Computed values

We ran r2SCAN on V2GaC (R3m) and found that its energy above the convex hull is 15 meV/atom, its cohesive energy is 5.52 eV/atom, its total density of states (TDOS) at EF is 0.56 per eV per atom, its band value of the electronic specific heat coefficient is 5.28 mJ/(mol K²) and its ρ is 6.49 g/cm^3. In the lab, V2GaC (P63/mmc) shows a density of 6.39 g/cm³ (theoretical density from lattice parameters).
We ran r²SCAN+U on Sr2FeAlO6 (P4/mmm) and found that its energy above the convex hull is 42 meV/atom, its total density of states (TDOS) at EF is 0.27 per eV per atom, its band value of the electronic specific heat coefficient is 6.5 mJ/(mol K²) and its ρ is 5.31 g/cm^3.
When LaZrCu2 (P4/mmm) is calculated with r2SCAN, the energy above the convex hull is 73 meV/atom, the cohesive energy is 4.44 eV/atom, the total density of states (TDOS) at EF is 0.86 per eV per atom, the band value of the electronic specific heat coefficient is 8.12 mJ/(mol K²) and the ρ is 7.27 g/cm^3.
We ran r2SCAN on AgAu5In2 (Pbam) and found that its energy above the convex hull is 42 meV/atom, its cohesive energy is 3.23 eV/atom, its total density of states (TDOS) at EF is 0.29 per eV per atom, its band value of the electronic specific heat coefficient is 5.44 mJ/(mol K²), its ρ is 14.91 g/cm^3 and its SOC-corrected formation energy is -0.125 eV/atom.
We ran r2SCAN on SrLa3Ga2 (Pmc2_1) and found that its energy above the convex hull is 40 meV/atom, its cohesive energy is 3.66 eV/atom, its total density of states (TDOS) at EF is 0.59 per eV per atom, its band value of the electronic specific heat coefficient is 8.40 mJ/(mol K²) and its ρ is 5.54 g/cm^3.
We ran r2SCAN on CaPtGa3 (I4mm) and found that its energy above the convex hull is 27 meV/atom, its cohesive energy is 3.98 eV/atom, its total density of states (TDOS) at EF is 0.37 per eV per atom, its band value of the electronic specific heat coefficient is 4.30 mJ/(mol K²), its ρ is 7.64 g/cm^3 and its SOC-corrected formation energy is -0.713 eV/atom.
When Sc8GeAs3Se4 (R-3m) is calculated with r2SCAN, the energy above the convex hull is 1 meV/atom, the cohesive energy is 5.12 eV/atom, the total density of states (TDOS) at EF is 0.37 per eV per atom, the band value of the electronic specific heat coefficient is 13.9 mJ/(mol K²) and the ρ is 4.90 g/cm^3.
When Y2IrCu2 (C2/m) is calculated with r2SCAN, the energy above the convex hull is 77 meV/atom, the cohesive energy is 5.08 eV/atom, the total density of states (TDOS) at EF is 0.49 per eV per atom, the band value of the electronic specific heat coefficient is 5.80 mJ/(mol K²), the ρ is 8.35 g/cm^3 and the SOC-corrected formation energy is -0.442 eV/atom.